Compound; Symmetry; Theory; Remark; Result
Co2VSn; Fm-3m; r2SCAN meta-GGA; -; "unit cell volume 213.3 Å³; number of atoms in the cell 16"
CaAuSb; Amm2; HSE06 hybrid DFT; -; unit cell volume (6 atoms) 158.6 Å³
beta-BiI; -; DFT-LDA; -; "unit-cell volume 608.1 Å³; number of atoms in the cell 16; volume per atom 38.01 Å³"
Al2TaO5; P21/c; r2SCAN meta-GGA; -; "volume of the conventional unit cell (64 atoms) 596.5 Å³; volume per atom 9.320 Å³"
V6IrPt; Pm-3; r2SCAN meta-GGA; -; "cell volume V 108.5 Å³; number of formula units Z 1; volume per atom 13.56 Å³"
CaIn4Bi2; C2/m; HSEsol+SOC; -; "cell volume V 384.6 Å³; number of atoms in the cell 14"
γ-GeSi2N4; -; DFT (PBEsol); -; "unit cell volume 492.2 Å³; number of formula units Z 8"
Hf3ZrH8; I4/mmm; DFT-LDA; -; "cell volume V 202.0 Å³; number of formula units Z 2; volume per atom 8.416 Å³"
Hf2WMoN4; P4mm; PET-OMat-S (machine-learned potential); -; "unit cell volume (8 atoms) 87.33 Å³; volume per atom 10.92 Å³"
BaSrHf2O6; Fm-3m; DFT (PBE); -; volume of the conventional unit cell (40 atoms) 582.2 Å³
Sc3HfTiN4; C2/m; DFT (PBEsol); -; "conventional cell volume 437.1 Å³; number of atoms in the cell 36"
Hf3TiIr6; Amm2; SG4; -; "unit cell volume 322.9 Å³; number of formula units Z 2; volume per atom 16.14 Å³"
Li2ZnMo2O8; R3; r2SCAN+U; -; "volume of the conventional unit cell (hexagonal axes) 1769 Å³; number of atoms in the cell 117; volume per atom 15.12 Å³"
V2InC; P63/mmc; DFT (PBEsol); -; "conventional cell volume (8 atoms) 103.6 Å³; volume per atom 12.95 Å³"
CsMo2OBr5; P4/mmm; r2SCAN+U+rVV10; -; cell volume V (9 atoms) 264.9 Å³
Sr2CoGe2O7; C2/c; r2SCAN+U; -; unit cell volume (48 atoms) 702.7 Å³
face-centered cubic Sn; -; GFN1-xTB (tight binding); -; unit cell volume (4 atoms) 80.63 Å³
RhMn; R-3m; PET-OMat-S (machine-learned potential); not the ground state; "conventional cell volume (hexagonal axes, 12 atoms) 160.0 Å³; volume per atom 13.34 Å³"
BeZnSn2As4; I-4; DFT (PBEsol); -; "cell volume V (16 atoms) 374.4 Å³; volume per atom 23.40 Å³"
CsRb3TeSSe4; Cm; MS0; -; volume of the unit cell (20 atoms) 742.2 Å³
LuMoN2; R-3m; r2SCAN meta-GGA; -; "volume of the unit cell (hexagonal axes) 136.6 Å³; number of atoms in the cell 12; volume per atom 11.39 Å³"
BaFe2ZrO6; R3; SevenNet-0 (machine-learned potential); -; "unit cell volume (hexagonal axes) 387.8 Å³; number of atoms in the cell 30"
Pb2La4I2Cl; P-3m1; rev-vdW-DF2; -; "cell volume V 321.7 Å³; number of formula units Z 1"
Mn2Sn2O5; P63/mmc; r2SCAN+U+rVV10; -; "unit cell volume (18 atoms) 253.4 Å³; volume per atom 14.08 Å³"
CsCaI2Cl; P4/mmm; r2SCAN+rVV10; -; volume of the unit cell (5 atoms) 202.7 Å³
Pb5Ga3; Pmmm; DFT (PBE); -; "unit cell volume 226.3 Å³; number of formula units Z 1; volume per atom 28.29 Å³"
Mn2W; C2/m; PET-OMat-S (machine-learned potential); -; volume of the conventional unit cell (12 atoms) 156.0 Å³
LaCrSe3; R-3; r2SCAN meta-GGA; -; volume of the unit cell (hexagonal axes, 30 atoms) 705.0 Å³
CsIBr2; R-3m; SevenNet-l3i5 (machine-learned potential); -; "unit cell volume (hexagonal axes) 520.2 Å³; number of atoms in the cell 12"
8H-ZnS; P63mc; DFT (PBEsol); -; "unit-cell volume 307.6 Å³; number of atoms in the cell 16"
CuRh2Te4; Fd-3m; r2SCAN meta-GGA; -; "unit-cell volume 1340 Å³; number of atoms in the cell 56; volume per atom 23.92 Å³"
YRuVO6; Pc; r2SCAN+rVV10; -; "unit-cell volume 871.2 Å³; number of atoms in the cell 72; volume per atom 12.10 Å³"